With r²SCAN, we obtain for Zr₈CN₂ [No. 12] a magnetic moment per formula unit of 0.00 μB. With GGA-PBE, we obtain for Fe3MnPtNi [P3m1] (remark: another spin order may be lower) a net moment of 9.92 μB/formula unit.